DFT results

formula  space group  method  result
hexagonal Au3 Pt2 Y1  P-62m  r2SCAN  conventional cell volume 113.1 Å³; number of atoms in the cell 6
tetragonal Ge2 Mn1 Ni1 Sc1  I-4m2  r2SCAN  conventional cell volume 157.7 Å³; number of formula units Z 2; volume per atom 15.77 Å³
triclinic C9H15NO2  P1  r2SCAN+rVV10  conventional cell volume (Z = 2) 441.2 Å³
monoclinic Ge2 Se3 Sn4 Te3  P2/m  r2SCAN  conventional cell volume (Z = 1) 336.4 Å³
Sc2TaCo2  Cmmm  HSE06  conventional cell volume 170.8 Å³; number of formula units Z 2
vacancy-ordered double perovskite cesium tellurium bromide  -  PBEsol  conventional cell volume 1290 Å³; number of formula units Z 4
trigonal Cs1 O8 S2 Sc1  P-3m1  HSE06  conventional cell volume 210.2 Å³; number of formula units Z 1; volume per atom 17.52 Å³
monoclinic Br1 Cl1 I4 Zr2  Pm  r2SCAN+D3(BJ)  conventional cell volume 291.1 Å³; number of formula units Z 1; volume per atom 36.38 Å³
Ga2Se3  C2/m  HSE06  conventional cell volume (Z = 4) 458.6 Å³
trigonal Ag1 Sc1 Se6 Ti2  P-31m  r2SCAN+D4  conventional cell volume 223.6 Å³; number of atoms in the cell 10
tetragonal Co1 Cr1 V2  P4/mmm  BEEF-vdW  conventional cell volume (4 atoms) 48.84 Å³
YSc2AlN4  R3m  LDA  conventional cell volume (hexagonal axes, 24 atoms) 262.8 Å³